[DFT-r2SCAN] W2Ga3 intermetallic (P4/m): unit cell volume = 151.7 Å³, number of atoms in the cell = 10
[HISS] actinium lutetium sulfide AcLuS3 (Cmcm): unit cell volume = 494.2 Å³, number of formula units Z = 4, volume per atom = 24.71 Å³